Simulation summary

compound, space group, case, functional, remark, electron effective mass [m_e]
arsenic oxychloride (AsOCl), No. 14, -, r2SCAN+rVV10, -, 0.44
BeSiAsP, No. 9, -, r2SCAN, -, 0.38
C10H8ClP3, P-1, -, PBEsol+D3, -, 2.63
Fr2MoF5, No. 123, -, r2SCAN+U, -, 0.53
CH4P2O, P-421m, at 3 GPa, r2SCAN+rVV10, -, 1.01
O1-nickel dioxide, -, -3% strain applied along the [0001] axis, mTASK, -, 1.02
CuAlGe2S6, No. 15, -, r2SCAN, -, 0.76
Li2MgPbSe3S, No. 1, -, N12, doubtful, 0.33
RbTiF4, No. 127, -, r2SCAN+U, -, 15.00
cadmium hexafluorozirconate (CdZrF6), No. 225, -, r2SCAN, -, 0.72
KIn3O2F6, No. 164, -, r2SCAN, -, 0.57
Cs2P3Se6, P21/c, -, r2SCAN+rVV10, -, 0.55
Ga4B3N7, No. 160, -, r2SCAN, -, 0.42
GdYCu2O2Se2, No. 99, -, r2SCAN, -, 0.31
YFeF6, No. 225, -, HSE06, doubtful, 4.53
Fr2AuBr7, No. 139, -, r2SCAN+rVV10, -, 0.38
Ag4TeS7, No. 1, -, OFR2, -, 0.51
C12H12Cl4Cu2N6, No. 15, -, r2SCAN+rVV10, -, 22.00
Li2HfI6, No. 148, -, r2SCAN+rVV10, -, 2.10
In4P3Sb, I-42m, -, r2SCAN, -, 0.05
CsZnSbBr5Cl, No. 1, -, PBEsol, doubtful, 0.94
Cr2Te2Se, No. 166, -, r2SCAN+rVV10, -, 1.10
C6H11NO3S, No. 5, -, r2SCAN+rVV10, -, 2.70
K3NdTb2S6, No. 12, -, r2SCAN+rVV10, -, 0.56
CH7N5O3, No. 2, -, r2SCAN+rVV10, -, 5.50
VF5, Pnma, -, r2SCAN+rVV10, -, 4.90
In2GeS, No. 122, -, "HSE06 with spin-orbit coupling where it matters, over all directions", -, 0.05
YSc3In2N6, No. 10, -, WC, -, 0.27
CsRb2K2H5, No. 12, -, LDA, -, 0.46
Cs2Hg2Br2I3Cl, No. 6, -, PBEsol, -, 0.56
Mg2Zn3SeTe4, No. 160, -, PBEsol, -, 0.11
Sb2TeS5, Cmcm, -, r2SCAN+rVV10, -, 0.14